Computed values

With r²SCAN+U, we obtain for V(PO4)(OH) (C2/c) an electron DOS effective mass of 2.4 m_0, a N_c at room temperature of 9.5e+19 cm^-3, a separation between the lowest conduction band and the next one of the same spin of 0.07 eV, a ΔE from CBM to opposite-spin CBM of 0.84 eV, an effective mass (holes) of 11 m_0 and a DOS effective mass m*_DOS (holes) of 16 m_0.
Calculations on HfAs2O7 (hafnium pyroarsenate) (C2/c) with r2SCAN meta-GGA yield a number of electrons in occupied 2p states per O atom of 4.9 and an occupied O 2p band center relative to the valence band maximum of -2.16 eV.
Calculations on WFe2Ni (P4/mmm) (P = 2.5 GPa) with EAM (force field) (remark: doubtful: it relaxed to a cell whose proportions differ from the given one's by over 8%) yield a cell volume per atom of 11.9 Å^3/atom.
With r²SCAN+rVV10 with HSE06 band edges, we obtain for Se vacancy in WMoSe2S2 (P-6m2) (in the growth that favours it most) a formation energy in the 0 charge state with the Fermi level at the valence band maximum of 1.69 eV, a formation energy in the -1 charge state with the Fermi level at the valence band maximum of 2.93 eV and a formation energy in the -2 charge state with the Fermi level at the valence band maximum of 4.81 eV.
Calculations on LiHfPd (P4/nmm) with r2SCAN meta-GGA yield a bulk modulus of 68 GPa.
Calculations on a sheet of InGaSe3 (P21/m) (1 layer) with DFT-LDA (remark: doubtful: it includes the strain energy of another functional's geometry) yield a formation energy from the elements of -0.34 eV atom⁻¹.
Calculations on PbLa2S4 (I-42d) with r2SCAN meta-GGA yield a mean net atomic charge of Pb from Bader analysis of 1.09 e, a mean net atomic charge of La from Bader analysis of 1.92 e and a mean net atomic charge of S from Bader analysis of -1.23 e.
With HSE06 hybrid DFT, we obtain for FeCo2AlC (P4/mmm) (+2% biaxial strain in the (100) plane) (remark: doubtful: the reference from which the result counts may be unsound) a lowest optical-branch frequency at the BZ center (negative for an imaginary mode) of -75.97 cm⁻¹.